Simulation summary

According to HSE06+BSE, GaPSSe3 [P1] (lattice fixed to that of AlPSSe3) has an exciton binding energy (lowest direct state) of 0.347 eV.

At the HSE06+BSE level, AlSCl [P3m1] (+1% uniaxial strain along [1-100]) shows an exciton binding energy (lowest direct state) of 0.439 eV, a lowest optically allowed excitonic transition energy of 4.589 eV and a real part of the complex refractive index at 589 nm with excitonic effects of 2.080.

According to HSE06+BSE, C3H9ClSi [P2_1/m] (strained +5.4% in shear between [001] and [010]) has an exciton binding energy (lowest direct state) of 1.542 eV, a lowest optically allowed excitonic transition energy of 6.092 eV and a real part of the complex refractive index at 589 nm with excitonic effects of 1.668.

At the HSE06+BSE level, KRbNaBiF6 [F-43m] (lattice fixed to that of KRbNaInF6) shows an exciton binding energy (lowest direct state) of 1.835 eV, a lowest optically allowed excitonic transition energy of 4.640 eV and a real part of the complex refractive index at 589 nm with excitonic effects of 1.659.

According to HSE06+BSE, RbCuO2 [Cmcm] has an exciton binding energy (lowest direct state) of 2.701 eV and a lowest optically allowed excitonic transition energy of 2.559 eV.

According to HSE06+BSE, strontium fluoride (SrF2) [Pnnm] has an exciton binding energy (lowest direct state) of 1.684 eV, a lowest optically allowed excitonic transition energy of 7.011 eV and a real part of the complex refractive index at 589 nm with excitonic effects of 1.505. When SrF2 (Fm-3m) is measured, the refractive index is 1.438 (at 538 nm).

At the HSE06+BSE level, Mg2LaTaO6 [R-3] (remark: doubtful) shows an exciton binding energy (lowest direct state) of 1.267 eV, a lowest optically allowed excitonic transition energy of 4.875 eV and a real part of the complex refractive index at 589 nm with excitonic effects of 2.045.